DFT results

r2SCAN+rVV10 predicts that GaCrTe3 (Pnma) has a volume of 29.6 Å^3/atom.
r2SCAN meta-GGA gives K3ThPa2O9 (P-3m1) a volume of 17.1 Å^3/atom.